First-principles data

When Ba₆OSe₃S₂ in #12 is calculated with r2SCAN+rVV10, the electrons per atom (filled shells, Ba 5p) is 6.0, the band centre from the valence band top (filled shells, Ba 5p) is -11.83 eV, the electrons per atom (filled shells, O 2p) is 5.4, the band centre from the valence band top (filled shells, O 2p) is -0.78 eV, the electrons per atom (filled shells, Se 4p) is 5.4 and the band centre from the valence band top (filled shells, Se 4p) is -0.77 eV.